We ran HSE06+SOC on electrons in Sb3SeS3 (P-1) and found that its peak relaxation-time-normalized power factor at 300 K is 0.017 ×10¹⁰ W/(m K² s), its peak relaxation-time-normalized power factor at 600 K is 0.079 ×10¹⁰ W/(m K² s) and its peak relaxation-time-normalized power factor at 900 K is 0.25 ×10¹⁰ W/(m K² s).
When electrons in the conduction band of Cd2P3I (#15) is calculated with r2SCAN+SOC, the peak relaxation-time-normalized power factor at 300 K is 7.0 ×10¹⁰ W/(m K² s), the peak relaxation-time-normalized power factor at 600 K is 22 ×10¹⁰ W/(m K² s) and the peak relaxation-time-normalized power factor at 900 K is 41 ×10¹⁰ W/(m K² s).
When positive charge carriers (holes) in ordered AgGe0.5Si0.5Te2 (#42) is calculated with HSE06+SOC, the peak relaxation-time-normalized power factor at 300 K is 9.8 ×10¹⁰ W/(m K² s), the peak relaxation-time-normalized power factor at 600 K is 33 ×10¹⁰ W/(m K² s) and the peak relaxation-time-normalized power factor at 900 K is 55 ×10¹⁰ W/(m K² s).
We ran r2SCAN+SOC on holes in LaH3 (Fm-3m) (remark: The undoped crystal's own electrons and holes change the coefficient by 10 μV/K or more up to 10¹⁸ per cm³ at 300 K, up to 10¹⁹ at 600 K and up to 10²⁰ at 900 K, and the second set's often at heavier doping and lower temperature too. Those values hang on the gap, and on giving electrons and holes the same relaxation time. r2SCAN usually makes a gap too narrow. HSE06 gives these bands a gap of 0.21 eV) and found that its (S²σ/τ)_max at T = 600 K subject to abs(S) ≥ 100 μV/K is 4.4 ×10¹⁰ W/(m K² s).
When positive charge carriers (holes) in Hf2TiPd4As4 (#6) is calculated with HSE06+SOC, the peak relaxation-time-normalized power factor at 300 K is 3.7 ×10¹⁰ W/(m K² s), the peak relaxation-time-normalized power factor at 600 K is 7.6 ×10¹⁰ W/(m K² s) and the peak relaxation-time-normalized power factor at 900 K is 11 ×10¹⁰ W/(m K² s).
We ran HSE06+SOC on electrons in the conduction band of Zn2Al2S5 (#4) and found that its (S²σ/τ)_max at T = 300 K subject to abs(S) ≥ 100 μV/K is 2.1 ×10¹⁰ W/(m K² s).
When holes in SrAl2Si2 (P-3m1) is calculated with HSE06+SOC, the peak relaxation-time-normalized power factor at 300 K is 5.7 ×10¹⁰ W/(m K² s), the peak relaxation-time-normalized power factor at 600 K is 18 ×10¹⁰ W/(m K² s) and the peak relaxation-time-normalized power factor at 900 K is 33 ×10¹⁰ W/(m K² s).
We ran HSE06+SOC on positive charge carriers (holes) in SrRh2Ga2 (#70) and found that its (S²σ/τ)_max at T = 300 K subject to abs(S) ≥ 100 μV/K is 43 ×10¹⁰ W/(m K² s).
We ran HSE06+SOC on electrons in the conduction band of SiS2-type beryllium dibromide and found that its (S²σ/τ)_max at T = 300 K subject to abs(S) ≥ 100 μV/K is 5.1 ×10¹⁰ W/(m K² s) and its (S²σ/τ)_max at T = 600 K subject to abs(S) ≥ 100 μV/K is 27 ×10¹⁰ W/(m K² s).
When positive charge carriers (holes) in PbFCl-type strontium bromide fluoride is calculated with HSE06+SOC, the peak relaxation-time-normalized power factor at 300 K is 5.7 ×10¹⁰ W/(m K² s), the peak relaxation-time-normalized power factor at 600 K is 17 ×10¹⁰ W/(m K² s) and the peak relaxation-time-normalized power factor at 900 K is 24 ×10¹⁰ W/(m K² s).
We ran HSE06+SOC on positive charge carriers (holes) in Ag2CdSiTe2Se2 (#5) and found that its peak relaxation-time-normalized power factor at 300 K is 15 ×10¹⁰ W/(m K² s), its peak relaxation-time-normalized power factor at 600 K is 37 ×10¹⁰ W/(m K² s) and its peak relaxation-time-normalized power factor at 900 K is 52 ×10¹⁰ W/(m K² s).
We ran HSE06+SOC on positive charge carriers (holes) in Ag2MgInF7 weberite (remark: The holes are so heavy that they may hop rather than move in bands, which the calculation assumes) and found that its peak relaxation-time-normalized power factor at 300 K is 3.6 ×10¹⁰ W/(m K² s), its peak relaxation-time-normalized power factor at 600 K is 3.5 ×10¹⁰ W/(m K² s) and its peak relaxation-time-normalized power factor at 900 K is 3.7 ×10¹⁰ W/(m K² s).
We ran HSE06+SOC on electrons in the conduction band of Na2HgO2 (#139) and found that its peak relaxation-time-normalized power factor at 300 K is 21 ×10¹⁰ W/(m K² s), its peak relaxation-time-normalized power factor at 600 K is 40 ×10¹⁰ W/(m K² s) and its peak relaxation-time-normalized power factor at 900 K is 58 ×10¹⁰ W/(m K² s).
When positive charge carriers (holes) in Zn2InSbO6 (#146) is calculated with r2SCAN+SOC, the peak relaxation-time-normalized power factor at 300 K is 21 ×10¹⁰ W/(m K² s), the peak relaxation-time-normalized power factor at 600 K is 31 ×10¹⁰ W/(m K² s) and the peak relaxation-time-normalized power factor at 900 K is 31 ×10¹⁰ W/(m K² s).
We ran HSE06+SOC on positive charge carriers (holes) in Pb4TiO6 (#9) and found that its peak relaxation-time-normalized power factor at 300 K is 12 ×10¹⁰ W/(m K² s).
We ran HSE06+SOC on electrons in the conduction band of BaZnS2 (#62) and found that its peak relaxation-time-normalized power factor at 300 K is 3.0 ×10¹⁰ W/(m K² s), its peak relaxation-time-normalized power factor at 600 K is 11 ×10¹⁰ W/(m K² s) and its peak relaxation-time-normalized power factor at 900 K is 23 ×10¹⁰ W/(m K² s).
We ran HSE06+SOC on holes in YIr4B4 (P42/n) and found that its peak relaxation-time-normalized power factor at 300 K is 1.2 ×10¹⁰ W/(m K² s), its peak relaxation-time-normalized power factor at 600 K is 1.5 ×10¹⁰ W/(m K² s) and its peak relaxation-time-normalized power factor at 900 K is 2.1 ×10¹⁰ W/(m K² s).
When positive charge carriers (holes) in AgVOF4 (#14) is calculated with HSE06+SOC (remark: The holes are so heavy that they may hop rather than move in bands, which the calculation assumes), the peak relaxation-time-normalized power factor at 300 K is 7.1 ×10¹⁰ W/(m K² s), the peak relaxation-time-normalized power factor at 600 K is 6.9 ×10¹⁰ W/(m K² s) and the peak relaxation-time-normalized power factor at 900 K is 5.8 ×10¹⁰ W/(m K² s).
We ran HSE06+SOC on electrons in the conduction band of tritin tetraoxide (#135) and found that its (S²σ/τ)_max at T = 300 K subject to abs(S) ≥ 100 μV/K is 2.3 ×10¹⁰ W/(m K² s) and its (S²σ/τ)_max at T = 600 K subject to abs(S) ≥ 100 μV/K is 8.4 ×10¹⁰ W/(m K² s).
When holes in LaAg3S3 (R-3) is calculated with HSE06+SOC, the peak relaxation-time-normalized power factor at 300 K is 22 ×10¹⁰ W/(m K² s), the peak relaxation-time-normalized power factor at 600 K is 40 ×10¹⁰ W/(m K² s) and the peak relaxation-time-normalized power factor at 900 K is 44 ×10¹⁰ W/(m K² s).
We ran HSE06+SOC on electrons in the conduction band of silicon diphosphate (#176) and found that its peak relaxation-time-normalized power factor at 300 K is 3.1 ×10¹⁰ W/(m K² s), its peak relaxation-time-normalized power factor at 600 K is 8.3 ×10¹⁰ W/(m K² s) and its peak relaxation-time-normalized power factor at 900 K is 16 ×10¹⁰ W/(m K² s).
When positive charge carriers (holes) in ordered AgInSe1.5S0.5 (#5) is calculated with HSE06+SOC, the (S²σ/τ)_max at T = 300 K subject to abs(S) ≥ 100 μV/K is 6.4 ×10¹⁰ W/(m K² s).
When electrons in the conduction band of cubic struvite analogue CsMgAsO4·6H2O is calculated with HSE06+SOC, the peak relaxation-time-normalized power factor at 300 K is 2.9 ×10¹⁰ W/(m K² s), the peak relaxation-time-normalized power factor at 600 K is 8.2 ×10¹⁰ W/(m K² s) and the peak relaxation-time-normalized power factor at 900 K is 15 ×10¹⁰ W/(m K² s).
When electrons in the conduction band of elpasolite caesium silver bismuth chloride is calculated with r2SCAN+SOC, the peak relaxation-time-normalized power factor at 300 K is 14 ×10¹⁰ W/(m K² s), the peak relaxation-time-normalized power factor at 600 K is 25 ×10¹⁰ W/(m K² s) and the peak relaxation-time-normalized power factor at 900 K is 27 ×10¹⁰ W/(m K² s).
When positive charge carriers (holes) in BaAl4Sb2O12 (#87) is calculated with r2SCAN+SOC, the peak relaxation-time-normalized power factor at 300 K is 5.5 ×10¹⁰ W/(m K² s), the peak relaxation-time-normalized power factor at 600 K is 8.9 ×10¹⁰ W/(m K² s) and the peak relaxation-time-normalized power factor at 900 K is 10 ×10¹⁰ W/(m K² s).
When positive charge carriers (holes) in delta′-strontium metasilicate (#14) is calculated with HSE06+SOC (remark: The holes are so heavy that they may hop rather than move in bands, which the calculation assumes), the peak relaxation-time-normalized power factor at 300 K is 7.1 ×10¹⁰ W/(m K² s), the peak relaxation-time-normalized power factor at 600 K is 7.0 ×10¹⁰ W/(m K² s) and the peak relaxation-time-normalized power factor at 900 K is 6.4 ×10¹⁰ W/(m K² s).
We ran HSE06+SOC on electrons in the conduction band of CaRhF5 (#15) and found that its peak relaxation-time-normalized power factor at 300 K is 26 ×10¹⁰ W/(m K² s), its peak relaxation-time-normalized power factor at 600 K is 45 ×10¹⁰ W/(m K² s) and its peak relaxation-time-normalized power factor at 900 K is 57 ×10¹⁰ W/(m K² s).
When positive charge carriers (holes) in SrGa2Sb2O7 (#155) is calculated with HSE06+SOC, the peak relaxation-time-normalized power factor at 300 K is 7.5 ×10¹⁰ W/(m K² s), the peak relaxation-time-normalized power factor at 600 K is 20 ×10¹⁰ W/(m K² s) and the peak relaxation-time-normalized power factor at 900 K is 27 ×10¹⁰ W/(m K² s).
When positive charge carriers (holes) in K2NiF4-type dipotassium tetrafluorozincate is calculated with r2SCAN+SOC, the peak relaxation-time-normalized power factor at 300 K is 8.3 ×10¹⁰ W/(m K² s), the peak relaxation-time-normalized power factor at 600 K is 25 ×10¹⁰ W/(m K² s) and the peak relaxation-time-normalized power factor at 900 K is 44 ×10¹⁰ W/(m K² s).
When electrons in the conduction band of Ho2O2(CN2) (#164) is calculated with r2SCAN+SOC, the (S²σ/τ)_max at T = 300 K subject to abs(S) ≥ 100 μV/K is 3.7 ×10¹⁰ W/(m K² s) and the (S²σ/τ)_max at T = 600 K subject to abs(S) ≥ 100 μV/K is 13 ×10¹⁰ W/(m K² s).
We ran r2SCAN+SOC on electrons in the conduction band of Ba2Lu2O5 (#123) and found that its peak relaxation-time-normalized power factor at 300 K is 3.4 ×10¹⁰ W/(m K² s), its peak relaxation-time-normalized power factor at 600 K is 9.2 ×10¹⁰ W/(m K² s) and its peak relaxation-time-normalized power factor at 900 K is 16 ×10¹⁰ W/(m K² s).
We ran HSE06+SOC on positive charge carriers (holes) in sodium metaniobate (#161) and found that its peak relaxation-time-normalized power factor at 300 K is 40 ×10¹⁰ W/(m K² s), its peak relaxation-time-normalized power factor at 600 K is 65 ×10¹⁰ W/(m K² s) and its peak relaxation-time-normalized power factor at 900 K is 76 ×10¹⁰ W/(m K² s).